formula	space group	theory	result
Nb2VW3	Cmmm	SevenNet-0 (machine-learned potential)	volume of the conventional unit cell 197.0 Å³; number of formula units Z 2
rhombohedral K₇CaLu₂B₁₅O₃₀	#155	r²SCAN	cell volume V (hexagonal axes, Z = 3) 2232 Å³
trigonal CaLa	#164	PBEsol	unit cell volume 150.9 Å³; number of atoms in the cell 4
tetragonal La₃LuAg₄O₄	#107	optPBE-vdW	cell volume (Z = 2) 497.1 Å³
CuAu-ordered InCuS₂	#115	PBEsol	unit cell volume (Z = 1) 83.05 Å³; volume per atom 20.76 Å³
hexagonal W₂RuC	#194	r²SCAN	cell volume (8 atoms) 101.9 Å³; volume per atom 12.74 Å³
tetragonal Mg₄RuCu₃	#123	SevenNet-0 (machine-learned potential)	volume of the unit cell (Z = 1) 123.3 Å³
trigonal Ga₇AlP₈	#156	GFN1-xTB (tight binding)	cell volume V 358.1 Å³; number of formula units Z 1; volume per atom 22.38 Å³